- Na8SiSb4 (Fd-3m, #227): r2SCAN+rVV10 E_hull 3 meV per atom, cohesive energy (E_coh) 2.40 eV/atom, mass density 3.07 g/cc, ΔEf with SOC -0.477 eV/atom
- PbCaLi2Br6 (R3, #146): r2SCAN+rVV10 E_hull 25 meV per atom, cohesive energy (E_coh) 3.42 eV/atom, mass density 4.38 g/cc, ΔEf with SOC -1.645 eV/atom
- CuLaBaS3 (Pnma, #62): DFT (r2SCAN) E_hull 0.0 meV per atom, cohesive energy (E_coh) 5.12 eV/atom, mass density 5.07 g/cc
- C5H11F3N2 (P-1, #2): r2SCAN+rVV10 E_hull 186 meV per atom, cohesive energy (E_coh) 4.21 eV/atom, mass density 1.50 g/cc
- Ca3Mn2O6 (I4/mmm): r2SCAN+U E_hull 62 meV per atom, mass density 4.06 g/cc
- NpAgCl6 (R-3, #148): r2SCAN+rVV10 E_hull 7 meV per atom, cohesive energy (E_coh) 3.57 eV/atom, mass density 4.41 g/cc, ΔEf with SOC -1.573 eV/atom
- ThEuSi2O7 (C2, #5): DFT (r2SCAN) E_hull 52 meV per atom, cohesive energy (E_coh) 6.78 eV/atom, mass density 5.75 g/cc, ΔEf with SOC -3.382 eV/atom
- BaOCNI (Pnma, #62): DFT (r2SCAN) E_hull 45 meV per atom, cohesive energy (E_coh) 5.25 eV/atom, mass density 4.26 g/cc, ΔEf with SOC -1.533 eV/atom
- CsPbPS4 (Pnma): r2SCAN+rVV10 E_hull 0.0 meV per atom, cohesive energy (E_coh) 3.68 eV/atom, mass density 4.30 g/cc, ΔEf with SOC -0.821 eV/atom
- Li6OCl4 (R-3c, #167): DFT (r2SCAN) E_hull 48 meV per atom, cohesive energy (E_coh) 3.59 eV/atom, mass density 1.99 g/cc
- HgK2TeSe (P2_1/m, #11): r2SCAN+rVV10 E_hull 21 meV per atom, cohesive energy (E_coh) 2.48 eV/atom, mass density 4.63 g/cc, ΔEf with SOC -0.925 eV/atom
- ZnCdO2 (P3m1, #156): DFT (r2SCAN) E_hull 110 meV per atom, cohesive energy (E_coh) 3.39 eV/atom, mass density 6.78 g/cc
- MnBiGeO5 (C2/c, #15): r2SCAN+U E_hull 16 meV per atom, mass density 6.87 g/cc, ΔEf with SOC -1.740 eV/atom
- ZrGa5Y3O14 (P321, #150): DFT (r2SCAN) E_hull 80 meV per atom, cohesive energy (E_coh) 5.99 eV/atom, mass density 5.45 g/cc
- Pb2PdCl6 (P21/c): r2SCAN+rVV10 E_hull 4 meV per atom, cohesive energy (E_coh) 3.27 eV/atom, mass density 5.39 g/cc, ΔEf with SOC -1.138 eV/atom
- CoMoSeO6 (P21212): r2SCAN+U+rVV10 E_hull 45 meV per atom, mass density 4.99 g/cc